Calculated properties

| compound | symmetry | functional | unit-cell volume [Å³] | number of atoms in the cell |
|---|---|---|---|---|
| Cs3Mo5S10F3 | C2 | r²SCAN+rVV10 | 874.4 | 42 |